O6SrV2 in Pnma | r2SCAN+U | theoretical bandgap: 3.15 eV
tetragonal Heusler FeRh2Sn(100) surface, 6.1 Å thick layer | HSE06 | theoretical bandgap: 0.00 eV
ordered HgSn0.5Si0.5P2 in Ama2 | PBEsol | theoretical bandgap: 0.00 eV
Co2Hf2In in Immm | r2SCAN | theoretical bandgap: 0.00 eV
ordered Sr0.5Ca0.5Sc2O4 in Amm2, lattice fixed to that of SrCaY4O8 | HSE06 | theoretical bandgap: 4.58 eV
Gd5O12Ru2 in C2/m | HSE06 | theoretical bandgap: 2.11 eV
IrNa2O6Y in P21/c | HSE06 | theoretical bandgap: 0.64 eV
Ag2CdMg2Sc2Tl in P-4m2 | r2SCAN | theoretical bandgap: 0.00 eV
Cl6NaPuRb in P-31c | HSE06 | theoretical bandgap: 2.96 eV
C20H24N6NiO4 in P-1 | HSE06 | theoretical bandgap: 2.91 eV
AgAuRuV in Pmmm | OFR2 (remark: doubtful) | theoretical bandgap: 0.00 eV
FeMnNb4O12 in P21 | HSE06 | theoretical bandgap: 2.62 eV
Li3MnSbO6 in C2 | r2SCAN+U | theoretical bandgap: 2.89 eV
Cl4LiU in I41/a | HSE06 | theoretical bandgap: 3.41 eV
LuCoPO in P4/nmm | HSE06 | theoretical bandgap: 0.00 eV
Cr4F11O in P1 | HSE06 | theoretical bandgap: 2.62 eV
Ni9SbTi2 in P4/mmm | r2SCAN | theoretical bandgap: 0.00 eV
Ta2NiRhBe2 in Cmcm | r2SCAN | theoretical bandgap: 0.00 eV
Br8Cd2Cs3Tl in P-3m1 | r2SCAN+rVV10 | theoretical bandgap: 3.21 eV
Al3Cu2Rh in P-3m1 | LAK | theoretical bandgap: 0.00 eV
IrO4W in I41md | TPSS | theoretical bandgap: 0.00 eV
MnNiRuZn in P4mm | r2SCAN | theoretical bandgap: 0.00 eV
Pd3Sb4 in C2/m, at a pressure of 7.5 GPa | PBEsol | theoretical bandgap: 0.00 eV
Al6ScTi in P4/mmm | r2SCAN | theoretical bandgap: 0.00 eV
N3NbTiZr(010) surface in C2/c, 9.3 Å thick layer | PBEsol | theoretical bandgap: 0.00 eV
Al2NiSc(001) surface in Cmcm, 16.6 Å thick layer | HSE06 | theoretical bandgap: 0.00 eV
Cu2GeS2Se in Imm2 | HSE06 | theoretical bandgap: 0.72 eV
Li3MgPd18W2 in I4mm | PBEsol | theoretical bandgap: 0.00 eV
FeH4Pu in Cmcm | HSE06 | theoretical bandgap: 0.00 eV
CH7CuN9 in C2/c | HSE06 | theoretical bandgap: 3.20 eV
Ag2AuNi3Pd3Sn6 in R3, biaxially strained by -1% in the (10-10) plane | PBEsol | theoretical bandgap: 0.00 eV
Cu2FeGaS4 in P2221 | r2SCAN | theoretical bandgap: 0.55 eV